First-principles data

## InBr2I in P63/mmc, hexagonal
r²SCAN results
remark: doubtful: two programs disagree under PBEsol
volume of the unit cell: 379.0 Å³
number of atoms in the cell: 8

## discandium trisulfide in R-3c, rhombohedral
r2SCAN+rVV10 results
cell volume V (hexagonal axes): 629.7 Å³
number of atoms in the cell: 30
volume per atom: 20.99 Å³

## B2NSb in Cm, monoclinic
GGA-PBE results
volume of the conventional unit cell: 102.4 Å³
number of atoms in the cell: 8

## Zr2CoGa8 in P4/mmm
r²SCAN results
unit-cell volume: 179.1 Å³
number of atoms in the cell: 11

## Li2BaSiSe4 in I-42m, tetragonal
MACE-MPA-0 (machine-learned potential) results
unit cell volume: 408.7 Å³
number of formula units Z: 2

## AgAs3S5 in C2/m, monoclinic
r²SCAN results
cell volume: 763.9 Å³
number of atoms in the cell: 36

## Sn2S3Se in P3m1, trigonal
MACE-MPA-0+D3(BJ) (machine-learned potential) results
cell volume: 140.0 Å³
number of formula units Z: 1

## V3Ru4Zn in R-3m, rhombohedral
HSE results
volume of the conventional unit cell (hexagonal axes): 314.8 Å³
number of atoms in the cell: 24
volume per atom: 13.12 Å³

## Y2C electride in R-3m
BLYP results
unit cell volume (hexagonal axes): 213.6 Å³
number of formula units Z: 3
volume per atom: 23.73 Å³

## Ga6Al2P4SbAs3 in Cm, monoclinic
PET-OMat-S (machine-learned potential) results
unit cell volume: 734.5 Å³
number of formula units Z: 2
volume per atom: 22.95 Å³

## NaYbP2S6 in P-1, triclinic
GGA-PBE results
unit-cell volume (20 atoms): 469.8 Å³

## SrB2C2 in P4/mbm, tetragonal
r²SCAN results
unit-cell volume (10 atoms): 119.1 Å³
volume per atom: 11.91 Å³

## Hg2SeTe in R3m, rhombohedral
GGA-PBE results
unit cell volume (hexagonal axes): 406.0 Å³
number of formula units Z: 3

## CsK2LaI6 in R3, rhombohedral
mBEEF results
unit-cell volume (hexagonal axes): 1624 Å³
number of atoms in the cell: 30

## orthorhombic LaScO3 in Pnma
r²SCAN results
unit cell volume (Z = 4): 266.4 Å³

## FeGaGe in I4mm, tetragonal
r²SCAN results
volume of the conventional unit cell: 81.48 Å³
number of atoms in the cell: 6
volume per atom: 13.58 Å³

## MgCd2O3 in Cmc21, orthorhombic
GGA-PBEsol results
unit-cell volume: 350.7 Å³
number of formula units Z: 4

## Pd6GeSi2 in P-6, hexagonal
SevenNet-l3i5 (machine-learned potential) results
unit cell volume (9 atoms): 133.8 Å³

## HfPbSi4N8 in Pm, monoclinic
PET-OMAD-S (machine-learned potential) results
volume of the conventional unit cell (Z = 1): 172.0 Å³

## NaBaYWO6 in F-43m, cubic
vdW-DF2 results
volume of the conventional unit cell (40 atoms): 609.0 Å³

## Pb4SnSeTe4 in I4mm, tetragonal
r²SCAN results
cell volume V (20 atoms): 673.1 Å³

## thorium(IV) oxide in Fm-3m, cubic
HSE results
conventional cell volume: 174.2 Å³
number of formula units Z: 4

## magnesium telluride in F-43m, cubic
GGA-PBEsol results
volume of the conventional unit cell (8 atoms): 267.2 Å³

## CuIn2AsSe2 in I-4m2, tetragonal
LDA results
conventional cell volume (12 atoms): 294.9 Å³